Calculations on a W–C defect pair (W_In–C_O) in bixbyite indium(III) oxide in Ia-3, #206 with DFT-r2SCAN (remark: C_O–W_In(+5) has rearranged away from the named sites; the host may rearrange around C_O–W_In(+5); C_O–W_In(+5) may not be converged; a level of C_O–W_In may be missing) yield a metastable transition level above valence band (+5/+4) of 0.43 eV.
With DFT-HSE06, we obtain for Zr on Hf's site next to interstitial Cu in monoclinic HfO2 in P21/c a metastable transition level above valence band (+1/0) of 4.87 eV, a metastable transition level below conduction band (+1/0) of 0.82 eV, a metastable transition level above valence band (0/-1) of 4.65 eV and a metastable transition level below conduction band (0/-1) of 1.03 eV.
With DFT-HSE06, we obtain for an interstitial H atom in α-quartz germania in P3_121, #152 a metastable transition level above valence band (+1/0) of 5.16 eV and a metastable transition level below conduction band (+1/0) of 0.31 eV.
With DFT-r2SCAN, we obtain for an Y–N defect pair (Y_Al–N_O) in corundum (aluminum oxide) (remark: the host may rearrange around N_O–Y_Al(+3)) a metastable transition level above valence band (+3/+2) of 0.14 eV.
With DFT-HSE06, we obtain for N on the O site in hexagonal lanthana in P-3m1, #164 (remark: the host may rearrange around N_O(+5); N_O(+5) may not be converged) a metastable transition level above valence band (+6/+5) of 0.31 eV and a metastable transition level below conduction band (+6/+5) of 5.00 eV.
With DFT-r2SCAN, we obtain for a Cu–Hf defect pair (Cu_i–Hf_Si) in α-quartz silicon dioxide a metastable transition level above valence band (+1/0) of 5.06 eV.
With DFT-HSE06, we obtain for a H–In defect pair (H_i–In_Cd) in CdTe (cadmium telluride) a metastable transition level above valence band (+2/+1) of 1.06 eV, a metastable transition level below conduction band (+2/+1) of 0.45 eV, a metastable transition level above valence band (+1/0) of 0.46 eV and a metastable transition level below conduction band (+1/0) of 1.05 eV.
With DFT-r2SCAN, we obtain for a Ti–Ca defect pair (Ti_Zr–Ca_Zr) in baddeleyite (zirconium dioxide) a metastable transition level above valence band (-1/-2) of 0.41 eV.